DFT results

| crystal | symmetry | functional | remark | result |
|---|---|---|---|---|
| ZrAg5Sb | P4/mmm, no. 123 | DFT-r2SCAN | - | formation energy from the elements 0.18 eV/atom |
| Pd9NiCu2 | P4/mmm, no. 123 | PET-OMat-S (machine-learned potential) | without LO-TO splitting | highest optical phonon frequency at Γ 221 cm^-1 |
| Mg2TaPt3Sb3 | Cc | DFT-r2SCAN | - | volume per atom 20.7 Å3/atom |
| P6_3mc ZnO (0001)A grown on Cmc2_1 Ag2GeS3 (010) | - | r2SCAN+rVV10 | - | W_sep 1.30 J/m²; shortest interfacial contact distance 1.75 angstrom; interface dipole (ID) -0.498 eV |
| PdAu2Sn4 | R-3m, no. 166 | DFT-r2SCAN | - | 450 nm reflectance 70 %; 550 nm reflectance 72 %; 633 nm reflectance 70 %; 650 nm reflectance 70 % |
| Nb6NiCu | Pm-3, no. 200 | SevenNet-l3i5 (machine-learned potential) | - | lowest optical phonon frequency at Γ (imaginary shown as negative) 94.80 cm^-1 |
| Sc4Zn | C2/m, no. 12 | DFT-PBEsol | - | formation energy from the elements -0.12 eV/atom |
| (010)-oriented HfSb surface | Cmcm, no. 63 | the study of adsorption in HSE06+D4 (starting from r2SCAN's structures) | - | H adsorption energy (HSE06+D4) -1.30 eV |
| NaV5S8 | Cm, no. 8 | DFT-HSE06 | - | computed band-gap energy 1.28 eV |
| Sc2Zr3Fe2 | C2/m, no. 12 | DFT-r2SCAN | - | C11 117 GPa; C12 61.4 GPa; C13 72.5 GPa; C22 139 GPa; C23 63.8 GPa; C33 127 GPa |
| MgBe2Zn2Te5 | R3m | PET-OMAD-S (machine-learned potential) | - | lowest optical phonon frequency at Γ (imaginary shown as negative) 27.67 cm^-1; average lattice thermal conductivity at 300 K 9.943 W m⁻¹ K⁻¹; in-plane (⊥ c) lattice thermal conductivity at 300 K 12.15 W m⁻¹ K⁻¹; c-axis lattice thermal conductivity at 300 K 5.527 W m⁻¹ K⁻¹; mean κ_lat of the monoisotopic crystal at T = 300 K 10.56 W m⁻¹ K⁻¹ |
| jokokuite (MnSO4·5H2O) | - | r2SCAN+U+rVV10 | - | electron band mass 0.50 m_e |